Computed values

chromous oxide (Cccm); r2SCAN+U; net magnetic moment 0.00 μB/formula unit
In₃Ga₅O₁₂ (Cm); r2SCAN meta-GGA; net magnetic moment 0.00 μB/formula unit
Ga₄Bi₃As (P4̄3m); r2SCAN+rVV10; net magnetic moment 0.00 μB/formula unit
Gd₃Sc₂Al₃O₁₂ garnet; r2SCAN+rVV10 (remark: the magnetic order is undecided); net magnetic moment 0.00 μB/formula unit
Fe₃Ge₂ (R3̄m); r2SCAN meta-GGA; net magnetic moment 0.00 μB/formula unit
Hg2CdS3 (Cc); r2SCAN meta-GGA; net magnetic moment 0.00 μB/formula unit
K2MgTe2 (Ibam); DFT (PBE); net magnetic moment 0.00 μB/formula unit
Ti₃Sn₂O₈ (R32); r2SCAN meta-GGA; net magnetic moment 0.00 μB/formula unit